DFT results

| crystal | space group | theory | remark | result |
|---|---|---|---|---|
| Mn2RhS6 | C2/m | r2SCAN+rVV10 | - | volume of the unit cell (18 atoms) 326.5 Å³; volume per atom 18.14 Å³ |
| Li2TiGeO5 | P4/nmm | r2SCAN0 | - | cell volume (Z = 2) 189.2 Å³; volume per atom 10.51 Å³ |
| tetragonal Pb5Bi3 | I4/mcm | r2SCAN+rVV10 | - | unit cell volume 1005 Å³; number of atoms in the cell 32 |
| CsRbAl6Ge2Sb4 | Pm | HSE06 | - | volume of the unit cell 419.9 Å³; number of atoms in the cell 14 |
| monoclinic Mg6GeZnSe8 | C2/m | LDA | - | unit-cell volume 642.2 Å³; number of atoms in the cell 32 |
| monoclinic MgZnSi2As4 | Pc | r²SCAN | - | cell volume 360.0 Å³; number of atoms in the cell 16 |
| trigonal CdSe | P3221 | HSE06+D3 | - | cell volume (6 atoms) 141.7 Å³ |
| orthorhombic MnPtO4 | Cmmm | r2SCAN+U | - | unit cell volume (12 atoms) 121.9 Å³ |
| trigonal Cd4SeTe3 | P3m1 | PET-OMat-S (machine-learned potential) | - | unit-cell volume (8 atoms) 277.6 Å³ |
| awaruite (FeNi3) | - | MEAM (force field) | - | cell volume V (4 atoms) 44.88 Å³ |
| HfNb3Si4 | Pm | LDA | - | unit-cell volume 122.0 Å³; number of formula units Z 1 |
| antifluorite Na2O | - | r2SCAN+rVV10 | - | unit cell volume (Z = 4) 164.4 Å³; volume per atom 13.70 Å³ |
| orthorhombic LiAuSe | Cmcm | r²SCAN | - | unit-cell volume (Z = 4) 297.3 Å³ |
| orthorhombic Ag2Ga2TeSe3 | Fmm2 | PBEsol | - | cell volume V 819.0 Å³; number of formula units Z 4 |
| cubic Pb2CrWO6 | Fm-3m | CHGNet 0.3.0 (machine-learned potential) | - | volume of the unit cell 520.5 Å³; number of formula units Z 4 |
| hexachlorobenzene (C6Cl6) | - | rVV10 | - | unit cell volume 430.5 Å³; number of formula units Z 2 |
| monoclinic CsAgCo2Br6 | C2/c | r2SCAN+U+rVV10 | - | volume of the conventional unit cell (40 atoms) 1253 Å³ |
| hexagonal Hf6ZnBi2 | P-62m | r²SCAN | doubtful | unit cell volume 195.7 Å³; number of formula units Z 1 |
| rhombohedral In2S3 | R-3c | PET-MAD-S 1.6 (machine-learned potential) | - | cell volume (hexagonal axes, 30 atoms) 667.4 Å³; volume per atom 22.25 Å³ |
| PtGe2 | P6/mmm | PBEsol | - | unit cell volume 49.91 Å³; number of formula units Z 1 |
| tetragonal TiIrCo2 | P4/mmm | r²SCAN | - | conventional cell volume 49.12 Å³; number of atoms in the cell 4; volume per atom 12.28 Å³ |
| orthorhombic NaCoMnO4 | Imma | PBE | - | volume of the conventional unit cell (28 atoms) 296.8 Å³ |
| Ba2AgCu | P21/m | PET-OMAD-S (machine-learned potential) | - | volume of the unit cell 255.2 Å³; number of atoms in the cell 8 |
| tetragonal Mg3Hg2Be5F20 | I41/amd | r²SCAN | - | volume of the unit cell (120 atoms) 1309 Å³ |